{"formula": "trigonal BaZrTeO6", "sg": "P-31c, trigonal", "case": "at T = 600 K", "xc": "r²SCAN", "frequency below which heat is carried in 100 nm grains (50%) [cm-1]": 62, "frequency below which heat is carried in 100 nm grains (90%) [cm-1]": 262}
{"formula": "monoclinic MgAlO(PO4)", "sg": "P21/c, monoclinic", "case": "at T = 300 K", "xc": "r²SCAN", "frequency below which heat is carried in 100 nm grains (50%) [cm-1]": 94, "frequency below which heat is carried in 100 nm grains (90%) [cm-1]": 264}